First-principles data

r2SCAN run on AuIrS2 in R-3m, #166 finished: cell volume V (hexagonal axes, Z = 3) = 231.4 Å³